Simulation summary

Crystal  Symmetry  System  Method  Result
RaGa2SiSe6  #1  neutral vacancy on the Se sublattice (site 5 of 6), 30 atoms per supercell, pure elements as reference  PET-MAD-S 1.6+D3(BJ) (machine-learned potential)  ΔEf 2.3 eV
HfOTe  #129  -  MS0  calculated minimum vertical band gap 1.371 eV